{"formula": "PdGe", "sg": "Cmcm", "xc": "r2SCAN", "ΔEf [eV/atom]": -0.2}
{"formula": "Mn3WO6", "sg": "#148", "xc": "r²SCAN+U", "effective density of states at the valence band edge at 300 K [cm⁻³]": 2.5e+20, "valence-band separation Ev1 − Ev2 within the VBM spin channel [eV]": 0.05, "energy separation between the spin-up and spin-down valence-band maxima [eV]": 0.22}
{"formula": "BeIn2Te4", "sg": "#82", "xc": "r2SCAN", "mean atomic volume [Å³/atom]": 32}
{"formula": "Sr3Au4P2", "sg": "#12", "xc": "r2SCAN", "Bader volume averaged over Sr sites [Å^3]": 18.4, "Bader volume averaged over Au sites [Å^3]": 27.7, "Bader volume averaged over P sites [Å^3]": 24.7}
{"formula": "CuAsTe3", "sg": "#36", "xc": "r²SCAN+rVV10", "vib. free energy (50 K) [meV per atom]": 19, "vib. free energy (100 K) [meV per atom]": 11, "vib. free energy (200 K) [meV per atom]": -18, "vib. free energy (298 K) [meV per atom]": -59, "vib. free energy (600 K) [meV per atom]": -230, "vib. free energy (1000 K) [meV per atom]": -516}
{"formula": "Sr3HfRuO7", "sg": "#107", "xc": "r2SCAN", "remark": "has imaginary modes", "minimum phonon frequency (negative if imaginary) [cm^-1]": -173}
{"formula": "Li4Ga", "sg": "#166", "xc": "r2SCAN", "reflectance at a wavelength of 450 nm [%]": 37, "reflectance at a wavelength of 550 nm [%]": 73, "reflectance at a wavelength of 633 nm [%]": 81, "reflectance at a wavelength of 650 nm [%]": 82}
{"formula": "ordered PtTa0.75Nb0.25", "sg": "#139", "xc": "r²SCAN+D3(BJ)", "ΔEf [eV/atom]": -0.7}
{"formula": "TiMnPt2", "sg": "#123", "xc": "r2SCAN", "shear modulus G [GPa]": 88, "Young modulus [GPa]": 230}
{"formula": "YPtCuSi2", "sg": "P4/nmm", "xc": "r2SCAN", "reflectance at a wavelength of 450 nm [%]": 42, "reflectance at a wavelength of 550 nm [%]": 44, "reflectance at a wavelength of 633 nm [%]": 47, "reflectance at a wavelength of 650 nm [%]": 47}
{"formula": "Cu2MgSiSe4", "sg": "#121", "case": "T/K = 600", "xc": "r2SCAN", "lattice thermal conductivity along the a axis within a single 100 nm grain [W/m-K]": 1.4, "grain-interior phonon thermal conductivity parallel to b at 100 nm grain size [W/m-K]": 1.4, "lattice contribution to the thermal conductivity along c within one grain of size 100 nm [W/m-K]": 1.1}
{"formula": "kesterite Ag2ZnGeS4", "sg": "I-4", "case": "Ge vacancy, in the growth that favours it most", "xc": "r²SCAN with HSE06 band edges", "remark": "further charges may be stable", "formation energy at the VBM for charge state -4 [eV]": 10.05}